## AlNi$_4$PdP (No. 123)
PBEsol+DMFT results
electronic heat capacity coefficient: 3.542 mJ/(mol K²)

## 1T-VSe$_2$
PBEsol+DMFT results
electronic heat capacity coefficient: 12.462 mJ/(mol K²)

## Co2NiAg (P4mm), (110) surface, 3.7 Å film
PBEsol+DMFT results
electronic heat capacity coefficient: 178.80 mJ/(mol K²)

## Ni$_3$Co$_5$Pt$_2$ (No. 156), at 20 GPa
PBEsol+DMFT results
electronic heat capacity coefficient: 160.4 mJ/(mol K²)

## Ag2Co5Cu (Cmmm)
PBEsol+DMFT results
electronic heat capacity coefficient: 254.40 mJ/(mol K²)

## CoLa$_2$ (No. 166)
PBEsol+DMFT results
electronic heat capacity coefficient: 7.848 mJ/(mol K²)

## Ni4Cu5 (I4/mmm)
PBEsol+DMFT results
electronic heat capacity coefficient: 34.938 mJ/(mol K²)

## ordered Zr$_{0.5}$Ti$_{0.5}$S (No. 51)
PBEsol+DMFT results
electronic heat capacity coefficient: 3.062 mJ/(mol K²)